First-principles data

[r2SCAN meta-GGA] Pd1 Pt1 Sr4 (No. 141): avg. Bader vol. (Sr) = 24.3 Å3, avg. Bader vol. (Pd) = 52.1 Å3, avg. Bader vol. (Pt) = 53.6 Å3
[r2SCAN+rVV10] C13H11NS2 (No. 2): avg. Bader vol. (C) = 10.9 Å3, avg. Bader vol. (H) = 6.4 Å3, avg. Bader vol. (N) = 15.7 Å3, avg. Bader vol. (S) = 24.0 Å3
[r2SCAN+U] K4 Np3 O12 Rb1 (No. 139): avg. Bader vol. (Rb) = 21.1 Å3, avg. Bader vol. (K) = 20.0 Å3, avg. Bader vol. (Np) = 14.0 Å3, avg. Bader vol. (O) = 16.2 Å3
[r2SCAN+rVV10] C14H14OSe (No. 2): avg. Bader vol. (C) = 10.5 Å3, avg. Bader vol. (H) = 6.3 Å3, avg. Bader vol. (O) = 15.8 Å3, avg. Bader vol. (Se) = 27.5 Å3
[r2SCAN meta-GGA] Au1 Cu1 In1 La1 (No. 216): avg. Bader vol. (La) = 20.7 Å3, avg. Bader vol. (Cu) = 18.7 Å3, avg. Bader vol. (Au) = 25.7 Å3, avg. Bader vol. (In) = 22.3 Å3
[r2SCAN meta-GGA] TbCd (Pm-3m): avg. Bader vol. (Tb) = 20.5 Å3, avg. Bader vol. (Cd) = 31.8 Å3
[r2SCAN meta-GGA] Ag2 Au2 Ga3 (No. 12): avg. Bader vol. (Ag) = 18.7 Å3, avg. Bader vol. (Au) = 21.9 Å3, avg. Bader vol. (Ga) = 15.6 Å3
[r2SCAN meta-GGA] ZrNiZn (P-62m): avg. Bader vol. (Zr) = 14.2 Å3, avg. Bader vol. (Ni) = 16.7 Å3, avg. Bader vol. (Zn) = 15.3 Å3
[r2SCAN meta-GGA] O4 Pd1 Sb1 (No. 65): avg. Bader vol. (Pd) = 11.9 Å3, avg. Bader vol. (Sb) = 9.7 Å3, avg. Bader vol. (O) = 12.0 Å3
[r2SCAN meta-GGA] Ba1 In6 Pd4 (No. 121): avg. Bader vol. (Ba) = 26.0 Å3, avg. Bader vol. (Pd) = 21.4 Å3, avg. Bader vol. (In) = 23.5 Å3
[r2SCAN meta-GGA] Ag3 Mg6 Pt1 (No. 11): avg. Bader vol. (Mg) = 6.6 Å3, avg. Bader vol. (Pt) = 41.4 Å3, avg. Bader vol. (Ag) = 33.1 Å3
[r2SCAN+rVV10] Cl8 Pb1 Tl2 (No. 12): avg. Bader vol. (Tl) = 20.5 Å3, avg. Bader vol. (Pb) = 24.5 Å3, avg. Bader vol. (Cl) = 30.2 Å3